First-principles data

MnMo2N3 (P63/mcm) by r2SCAN -> volume of the conventional unit cell (Z = 4) 241.4 Å³
In2Al5P7 (I-4m2) by r2SCAN -> volume of the conventional unit cell 613.5 Å³, number of formula units Z 2
Hg4MgS4Se (R3m) by HSE06 -> volume of the conventional unit cell (hexagonal axes) 779.9 Å³, number of formula units Z 3
Be2AlB2 (P63/mmc) by r2SCAN -> volume of the conventional unit cell 90.20 Å³, number of formula units Z 2
BaAuAl6 (P4/mmm) by r2SCAN -> volume of the conventional unit cell 169.3 Å³, number of atoms in the cell 8, volume per atom 21.17 Å³
CeMg2Ni8B (R-3m) by r2SCAN -> volume of the conventional unit cell (hexagonal axes, 36 atoms) 443.5 Å³, volume per atom 12.32 Å³
Rb3Cd2Cl7 (I4/mmm) by r2SCAN -> volume of the conventional unit cell (24 atoms) 722.6 Å³, volume per atom 30.11 Å³
Ga3GeCN3 (Pm) by PBEsol -> volume of the conventional unit cell (8 atoms) 92.14 Å³
Y4CoTe3 (Cmmm) by r2SCAN -> volume of the conventional unit cell (16 atoms) 450.9 Å³
K2PbF6 (Fm-3m) by LDA -> volume of the conventional unit cell (36 atoms) 560.5 Å³
TiMoC (P31m) by PBEsol -> volume of the conventional unit cell 110.4 Å³, number of atoms in the cell 9
WSiC2 (R3m) by PBEsol -> volume of the conventional unit cell (hexagonal axes, 12 atoms) 138.5 Å³, volume per atom 11.54 Å³
SmNi10Si2 (P4/nmm) by PBE -> volume of the conventional unit cell (26 atoms) 314.6 Å³
Zr3Pd4In2 (P-3m1) by MACE-MPA-0 (machine-learned potential) -> volume of the conventional unit cell (9 atoms) 168.6 Å³
HgBr (I4/mmm) by r2SCAN+D3(BJ) -> volume of the conventional unit cell 243.5 Å³, number of atoms in the cell 8, volume per atom 30.44 Å³
Ba2ThAg2Se5 (C2/m) by PBEsol -> volume of the conventional unit cell 553.1 Å³, number of formula units Z 2
Ca2AlGaSn2H2 (P3m1) by PBEsol -> volume of the conventional unit cell 315.7 Å³, number of formula units Z 2, volume per atom 19.73 Å³
wurtzite-stannite Li2CdGeS4 by r2SCAN -> volume of the conventional unit cell 341.3 Å³, number of formula units Z 2
TaNbCo6 (Fm-3m) by PET-OMat-S (machine-learned potential) -> volume of the conventional unit cell 385.8 Å³, number of formula units Z 4, volume per atom 12.05 Å³
FePt4 (R-3m) by MEAM (force field) -> volume of the conventional unit cell (hexagonal axes, Z = 3) 217.0 Å³
TaSiC2 (P3m1) by SevenNet-l3i5 (machine-learned potential) -> volume of the conventional unit cell (4 atoms) 49.80 Å³
ordered In0.5Ga0.5P0.75As0.25 (Pm) by GFN1-xTB (tight binding) -> volume of the conventional unit cell (8 atoms) 193.9 Å³
TaP (I41md) by r2SCAN -> volume of the conventional unit cell (Z = 4) 125.8 Å³
Zn2SeO (P-4m2) by PBEsol -> volume of the conventional unit cell (Z = 2) 129.8 Å³